DFT results

Compound; Symmetry; Functional; Lowest plasmon energy (best-conducting or mean polarization) [eV]
potassium oxide K5O; Pmmn; r2SCAN, for the best-conducting or the mean polarisation; 2.93